At the r2SCAN+rVV10 level, Ba$_{3}$Pd$_{2}$Sb$_{4}$ in C2/m shows a resistivity times mean free path along worst axis of 80.2 ×10⁻¹⁶ Ω m².